crystal & symmetry & case & method & remark & result \\
\hline
P-3m1 Mg$_3$Sb$_2$(10-11) on an Imma Zn$_2$SnO$_4$(001) [spinel (100)] substrate & - & - & r2SCAN+rVV10 & - & work of separation 1.54 J/m²; shortest distance across 1.98 Å; interface dipole -0.168 eV \\
tin(II) oxide carbodiimide & Pccn, No. 56 & - & DFT-r2SCAN & - & electrons per atom (filled shells, O 2p) 5.0; band centre from the valence band top (filled shells, O 2p) -4.43 eV; electrons per atom (filled shells, N 2p) 4.0; band centre from the valence band top (filled shells, N 2p) -4.80 eV \\
AgGa$_2$AsSe$_2$ & I-4m2, No. 119 & As$_{\mathrm{Se}}$, in the growth regime where the defect forms most readily & r2SCAN+rVV10 with HSE06 band edges & further charges may be stable & formation energy with Fermi level at valence band top (charge 0) 0.45 eV; formation energy with Fermi level at valence band top (charge -1) 1.29 eV \\
CaMg$_2$S$_3$ & P-3m1, No. 164 & - & DFT-r2SCAN & - & volume 19.3 Å³/atom \\